Sr4Ni3O10 (P21/c), (010) surface by the study of adsorption in HSE06+D4 (starting from r2SCAN's structures) => H adsorption energy (HSE06+D4) -3.11 eV